Computed values

- Br4InLi in P-42c, no. 112: r2SCAN+rVV10 distance to the next valence band 0.00 eV
- AlAuCl6K2 in C2, no. 5: r2SCAN+rVV10 distance to the next valence band 0.00 eV
- La2AlP3 in C2/c: DFT (r2SCAN) distance to the next valence band 0.07 eV
- Cl2Hg2P in C2/m, no. 12: r2SCAN+rVV10 distance to the next valence band 0.26 eV
- monoclinic erbium oxide hydroxide: DFT (r2SCAN) distance to the next valence band 0.38 eV
- AuErO3 in P2_1/m, no. 11: DFT (r2SCAN) distance to the next valence band 0.47 eV
- AcMo2NaO8 in I-4, no. 82: DFT (r2SCAN) distance to the next valence band 0.00 eV
- O8RbTe2Y in C2/c, no. 15: DFT (r2SCAN) distance to the next valence band 0.00 eV
- At6Fr2LiTm in Fm-3m, no. 225: r2SCAN+rVV10 distance to the next valence band 0.00 eV
- AgCuIn2Se4 in I-4, no. 82: r2SCAN+rVV10 distance to the next valence band 0.00 eV
- Ba3Si3ON5Cl in Cc: DFT (r2SCAN) distance to the next valence band 0.22 eV
- Hf2Na2Se6Zn in C2/m, no. 12: r2SCAN+rVV10 distance to the next valence band 0.00 eV
- BiCl6CsNa2 in R3, no. 146: r2SCAN+rVV10 distance to the next valence band 0.39 eV
- BBa3PS7 in Pnma, no. 62: r2SCAN+rVV10 distance to the next valence band 0.00 eV
- F2MgO6Se2 in P-3, no. 147: r2SCAN+rVV10 distance to the next valence band 0.01 eV
- Rb2TiBr6 in Fm-3m: r2SCAN+rVV10 distance to the next valence band 0.00 eV
- C6H3F3 in C2/c: r2SCAN+rVV10 distance to the next valence band 0.12 eV
- Rb3S2Te2V in Fmm2, no. 42: r2SCAN+rVV10 distance to the next valence band 0.26 eV
- RhSnTe in P2_1/c, no. 14: DFT (r2SCAN) distance to the next valence band 0.33 eV
- C11H17NO6 in P2_1, no. 4: r2SCAN+rVV10 distance to the next valence band 0.00 eV
- CoLi2RhSn2Ti2 in P-4m2, no. 115: DFT (r2SCAN) distance to the next valence band 0.06 eV
- As2CaRb2Sr in P-4m2, no. 115: r2SCAN+rVV10 distance to the next valence band 0.00 eV
- BrCdCl2Tl in Cmcm, no. 63: r2SCAN+rVV10 distance to the next valence band 0.00 eV
- LiNiScSi in F-43m, no. 216: DFT (r2SCAN) distance to the next valence band 0.49 eV